formula  space group  theory  result
Na2VSiO4(CO3)  P21/m  r2SCAN+U  O 2p electron count per atom (filled states) 5.0; occupied O 2p band centre relative to the VBM -4.02 eV
Ba₂NiO₆U  Fm-3m  r2SCAN+U  magnitude of the spin contribution to the nickel magnetic moment in the presence of SOC 1.69 μB; net μ_spin (SOC) 1.99 μB per formula unit